Computed values

When Ni on the Ga site in GaPoBr (P2_1/c, no. 14) (in the growth that favours it most) is calculated with r2SCAN+rVV10 with HSE06 band edges (remark: further charges may be stable), the formation energy at the VBM for charge state +2 is 1.68 eV, the formation energy at the VBM for charge state +1 is 1.47 eV, the formation energy at the VBM for charge state 0 is 1.63 eV, the formation energy at the VBM for charge state -1 is 2.34 eV, the formation energy at the VBM for charge state -2 is 4.53 eV and the formation energy at the VBM for charge state -3 is 7.29 eV.
When CH4As2O (P-42_1m, no. 113) (at 3 GPa) is calculated with PBEsol+D3(BJ), the hole effective mass (harmonic mean over directions) is 1.470 m_0.
We ran HSE06 hybrid DFT on an O interstitial in Ca2Ti3O8 (C2/m, no. 12) and found that its transition level ε(3+/2+) measured from the VBM is 0.82 eV, its transition level ε(3+/2+) measured down from the CBM is 3.59 eV, its transition level ε(2+/0) measured from the VBM is 1.38 eV, its transition level ε(2+/0) measured down from the CBM is 3.04 eV, its transition level ε(0/2-) measured from the VBM is 2.53 eV and its transition level ε(0/2-) measured down from the CBM is 1.89 eV.
We ran r2SCAN meta-GGA on NiPdCu4 (P4/mmm, no. 123) and found that its Ni 3d PDOS per atom integrated over occupied states is 9.0, its EF-referenced center of mass of the occupied Ni 3d partial DOS is -1.37 eV, its Pd 4d PDOS per atom integrated over occupied states is 9.5, its EF-referenced center of mass of the occupied Pd 4d partial DOS is -2.79 eV, its Cu 3d PDOS per atom integrated over occupied states is 9.8 and its EF-referenced center of mass of the occupied Cu 3d partial DOS is -2.72 eV.
We ran WC on a (10-10)-oriented surface of Mg5In (R32, no. 155) (6.3 Å film) (remark: doubtful: it includes the strain energy of another functional's geometry) and found that its surface energy per unit area is 0.85 J/m^2.
When SrRhPt2Ga4 (R-3m, no. 166) is calculated with r2SCAN meta-GGA, the unscreened Drude plasma energy is 4.67 eV, the minimum unscreened ħω_p over polarizations is 2.36 eV, the first (lowest) plasmon energy is 14.32 eV, the negative of the ratio of the real to the imaginary part of the permittivity at 633 nm is 0.02, the total solar absorptance of an opaque surface is 44 % and the VLT (10 nm film) is 33 %.
When Ni on the Te site in amorphous O0.6667Te0.3333 is calculated with HSE06 hybrid DFT (remark: this method failed its lab check; a learned potential made the glass; the carrier often lies away from the defect), the std. dev. of the +1/0 charge transition level (above VBM, over sites) is 0.36 eV, the std. dev. of the 0/-1 charge transition level (above VBM, over sites) is 0.48 eV, the std. dev. of the -2/-3 charge transition level (above VBM, over sites) is 0.30 eV and the std. dev. of the 0/-2 charge transition level (above VBM, over sites) is 0.16 eV.
When Ba2Pd6CuSi (C2/m, no. 12) is calculated with r2SCAN meta-GGA, the perceptual lightness L* is 77, the color coordinate a* is 2, the yellowness (b*) is -2 and the metric chroma C*ab is 3.